With r2SCAN+U+rVV10 shifted to the HSE06 gap, we obtain for Br₆Cs₂GaTi in Immm a direct contribution to the absorption coefficient at 589 nm of 0.00 per μm and a photovoltaic efficiency limit of a 0.5 μm film from direct optical transitions of 11.1 %. Calculations on spinel CdS₄Tm₂ with r2SCAN shifted to the HSE06 gap yield a direct contribution to the absorption coefficient at 589 nm of 0.00 per μm and a photovoltaic efficiency limit of a 0.5 μm film from direct optical transitions of 12.0 %.